Formula  Space group  System  Functional  Remark  Result  lab value
LaCoPt$_{4}$  P6/mmm  -  GGA-PBEsol  -  density 15.60 g/cm³; states at Fermi level 0.85 per eV per atom  -
amorphous La52Nb34Ga14 oxide  -  -  r2SCAN+rVV10  a learned potential made the glass  density 5.717 g/cm³; Young's modulus 83.770 GPa; mean coordination of the cations 6.382; mean bond length 2.286 Å; formation energy -3.260 eV/atom  -
ceria (ceric oxide)  -  +0.8% uniaxial strain along [110]  r²SCAN  -  density 7.103 g/cm³; mean distance to the nearest neighbour 2.346 Å; shortest distance from Ce to its first shell of neighbours 2.346 Å; longest distance from Ce to its first shell of neighbours 2.364 Å; mean transverse strain -0.274 %  unstrained CeO2 (Fm-3m): density = 7132 kg/m³ (296 K)
MgRu  P4/nmm  -  r²SCAN  -  density 6.31 g/cm³; energy above competing phases 102 meV/atom; cohesive energy 4.02 eV/atom; states at Fermi level 0.60 per eV per atom  -
CdCo$_{2}$S$_{3}$  Cc  -  r²SCAN  -  density 4.47 g/cm³; energy above competing phases 31 meV/atom; cohesive energy 3.81 eV/atom  -
Ag2HgSiO4  Pmn21  -  r²SCAN  -  density 7.38 g/cm³; energy above competing phases 73 meV/atom; cohesive energy 3.99 eV/atom  -
amorphous As41Ga9Si8Te42  -  -  a learned potential  -  density 4.945 g/cm³; number density 32.076 atoms/nm³; mean coordination 2.848  -
rock-salt hafnium(III) nitride  Fm$\bar{3}$m  -  GGA-PBEsol  -  density 14.02 g/cm³; energy above competing phases 19 meV/atom; states at Fermi level 0.30 per eV per atom  density = 13.84 g/cm³ (fcc, theoretical density)
CoZn8  P-62m  -  GGA-PBEsol  -  density 7.940 g/cm³; mean distance to the nearest neighbour 2.532 Å; lattice constant a 7.218 Å; lattice constant c 2.698 Å; mean distance from the Zn site to its first shell of neighbours 2.649 Å  -
amorphous Co-B-Al alloy (29 at.% B and 11 at.% Al, balance Co)  -  -  r²SCAN  a learned potential made the glass  density 7.28 g/cm³  -
Co$_{4}$H  P$\bar{3}$m1  -  r²SCAN  -  density 8.84 g/cm³; cohesive energy 4.20 eV/atom; states at Fermi level 0.66 per eV per atom  -
NaInSn$_{2}$  P2$_{1}$2$_{1}$2$_{1}$  -  r²SCAN  -  density 5.19 g/cm³; energy above competing phases 2 meV/atom; cohesive energy 2.71 eV/atom  -
Zr$_{2}$CuSi$_{2}$  C2/m  -  r²SCAN  -  density 6.14 g/cm³; energy above competing phases 7 meV/atom; cohesive energy 5.73 eV/atom; states at Fermi level 0.42 per eV per atom  -
Be$_{2}$GaGe$_{2}$N$_{5}$  C222$_{1}$  -  r²SCAN  -  density 5.23 g/cm³; energy above competing phases 24 meV/atom; cohesive energy 4.93 eV/atom  -
amorphous silicon strontium magnesium oxide (Sr/(Si+Sr+Mg) = 0.4, Mg/(Si+Sr+Mg) = 0.08)  -  -  r2SCAN+rVV10  a learned potential made the glass  density 3.410 g/cm³; Young's modulus 64.894 GPa; mean coordination of the cations 5.225; mean bond length 2.166 Å; formation energy -3.166 eV/atom  -
OsSbTe  P2$_{1}$/c  -  r2SCAN+rVV10  -  density 10.94 g/cm³; energy above competing phases -12 meV/atom; cohesive energy 4.77 eV/atom  density = 10.96 g/cm³ (arsenopyrite type, 298 K, X-ray density)